Calculated properties

* SrIn4Sn (#191): r2SCAN meta-GGA worst-axis resistivity scaling figure of merit ρ_0 × λ 25.3 ×10⁻¹⁶ Ω m²
* TaFeRhPt (#47): r2SCAN meta-GGA worst-axis resistivity scaling figure of merit ρ_0 × λ 20.0 ×10⁻¹⁶ Ω m², transport spin polarization -56 %